Calculations on bismuth tetroxide (BiO₂) [C2/c, monoclinic] with DFT (r2SCAN) yield a cell volume V of 343.0 Å³ and a number of atoms in the cell of 24.
With DFT (r2SCAN), we obtain for Mo₄CrFe₃Pt₈ [P4/mmm, tetragonal] a cell volume V (16 atoms) of 233.8 Å³ and a volume per atom of 14.61 Å³.
Calculations on ZrSi₇C₈ [P3m1, trigonal] with SevenNet-l3i5 (machine-learned potential) yield a cell volume V of 179.6 Å³ and a number of formula units Z of 1.
With DFT (r2SCAN), we obtain for Sn3Sb2Se3Te3 [C2/m] a cell volume V (22 atoms) of 661.1 Å³.
With SevenNet-l3i5 (machine-learned potential), we obtain for Mo2CB [R-3m] (remark: doubtful: it relaxed to a cell whose proportions differ from the given one's by over 8%) a cell volume V (hexagonal axes, Z = 3) of 132.7 Å³.
Calculations on In₂GaAs₃ [Imm2, orthorhombic] with DFT-PBEsol yield a cell volume V of 315.5 Å³ and a number of formula units Z of 2.
With r2SCAN+rVV10, we obtain for GaCCl₆F [P1̄, triclinic] a cell volume V (Z = 2) of 458.5 Å³.
With hybrid DFT (HSE06), we obtain for Li2SOH2 [Pmn21] a cell volume V (Z = 2) of 132.9 Å³ and a volume per atom of 11.07 Å³.